First-principles data

Li<sub>2</sub>Mn<sub>5</sub>F<sub>12</sub> (C2/m) was studied in DFT-PBE, where its unit cell volume equals 507.7 Å³, its number of formula units Z equals 2 and its volume per atom equals 13.36 Å³.

Within DFT-r2SCAN, AuCo<sub>4</sub>In<sub>3</sub> (P-6m2) is found to have a unit cell volume (Z = 1) of 137.6 Å³.

La<sub>4</sub>Ni<sub>2</sub>Au (Cc) was studied in DFT-r2SCAN, where its volume of the conventional unit cell equals 735.0 Å³ and its number of atoms in the cell equals 28.

Within MS2, NbC (F-43m) is found to have a cell volume V (8 atoms) of 111.8 Å³ and a volume per atom of 13.98 Å³.

Ag2HfSO6 (R3) was studied in SevenNet-l3i5 (machine-learned potential), where its unit cell volume (hexagonal axes) equals 395.0 Å³ and its number of atoms in the cell equals 30.

SrTcO3 (Pnma) was studied in DFT-r2SCAN, where its volume of the unit cell equals 247.4 Å³, its number of formula units Z equals 4 and its volume per atom equals 12.37 Å³.

KYbLuF6 (P-6) was studied in DFT-r2SCAN, where its unit-cell volume equals 116.8 Å³ and its number of atoms in the cell equals 9.

Within r²SCAN+rVV10, GaAlSeS (P3m1) is found to have a unit-cell volume of 92.92 Å³ and a number of formula units Z of 1.

Within DFT-PBEsol, HgCN2 (R-3m) is found to have a volume of the conventional unit cell (hexagonal axes, 12 atoms) of 166.8 Å³.

Within DFT-r2SCAN, Y<sub>2</sub>Nb<sub>2</sub>C<sub>3</sub> (C2/m) is found to have a unit cell volume of 219.8 Å³ and a number of atoms in the cell of 14.

baddeleyite-type TiO<sub>2</sub> (P2<sub>1</sub>/c) was studied in DFT-HSE06, where its unit-cell volume (12 atoms) equals 115.2 Å³ and its volume per atom equals 9.597 Å³.

rock-salt GaN (Fm-3m) was studied in DFT-PBEsol, where its cell volume V equals 75.30 Å³ and its number of atoms in the cell equals 8.

Within DFT-PBE, WNbGeSi<sub>3</sub> (P4mm) is found to have a unit-cell volume (6 atoms) of 87.78 Å³ and a volume per atom of 14.63 Å³.

Within DFT-r2SCAN, Zr<sub>2</sub>Ti<sub>2</sub>CN (Cmmm) is found to have a cell volume V (12 atoms) of 175.0 Å³.

Within DFT (LDA), As2Cu3K2Rb (R-3m) is found to have a unit-cell volume (hexagonal axes, 24 atoms) of 547.8 Å³.

Within DFT-r2SCAN, LaDyO<sub>3</sub> (Pnma) is found to have a conventional cell volume of 305.4 Å³ and a number of formula units Z of 4.

Within DFT-r2SCAN, Al<sub>3</sub>BN<sub>2</sub>P<sub>2</sub> (P-4m2) is found to have a unit cell volume of 103.0 Å³ and a number of atoms in the cell of 8.

Nb<sub>2</sub>PtCu (I4/mmm) was studied in DFT-PBEsol, where its unit-cell volume equals 121.9 Å³ and its number of formula units Z equals 2.

TlCo2Br6 (C2/c) was studied in r²SCAN+U+rVV10, where its unit cell volume (Z = 4) equals 1102 Å³.

Within r²SCAN+rVV10, NbW<sub>2</sub>S<sub>5</sub>Se (P3m1) is found to have a conventional cell volume of 170.2 Å³ and a number of atoms in the cell of 9.

Within DFT-r2SCAN, Na<sub>2</sub>SnF<sub>6</sub> (P4<sub>2</sub>/mnm) is found to have a conventional cell volume (18 atoms) of 256.1 Å³ and a volume per atom of 14.23 Å³.

Within DFT-r2SCAN, AuAgIn<sub>2</sub>Te<sub>4</sub> (Fmm2) is found to have a unit cell volume of 1078 Å³ and a number of atoms in the cell of 32.

Na<sub>2</sub>TiN<sub>2</sub> (P-3m1) was studied in DFT (LDA), where its volume of the conventional unit cell (Z = 1) equals 70.51 Å³.

Within SG4, NiGaGe (P4/nmm) is found to have a cell volume (6 atoms) of 85.76 Å³.

Within MACE-MPA-0 (machine-learned potential), BeHgGe2P4 (I-4) is found to have a unit cell volume of 322.3 Å³ and a number of formula units Z of 2.

Within r²SCAN+rVV10, RbLaHgCl<sub>6</sub> (P-31c) is found to have a cell volume of 599.9 Å³ and a number of formula units Z of 2.

Within r²SCAN+rVV10, wurtzite-derived Zn<sub>3</sub>MoN<sub>4</sub> is found to have a unit-cell volume (Z = 2) of 191.8 Å³.

delta-YH2 (Fm-3m) was studied in DFT-PBE, where its unit cell volume equals 141.1 Å³, its number of formula units Z equals 4 and its volume per atom equals 11.76 Å³.

Within DFT-r2SCAN, Y<sub>4</sub>AgCd (P4/mmm) is found to have a cell volume of 168.9 Å³ and a number of atoms in the cell of 6.

Ge<sub>2</sub>NF (Pmn2<sub>1</sub>) was studied in DFT (LDA), where its conventional cell volume (Z = 2) equals 108.9 Å³ and its volume per atom equals 13.62 Å³.

La<sub>2</sub>Ni<sub>4</sub>CuP<sub>3</sub> (P-4m2) was studied in DFT-r2SCAN, where its conventional cell volume equals 153.6 Å³ and its number of atoms in the cell equals 10.

Within PET-OMAD-S (machine-learned potential), TiSi<sub>2</sub>GeO<sub>8</sub> (P-1) is found to have a unit cell volume (12 atoms) of 105.9 Å³.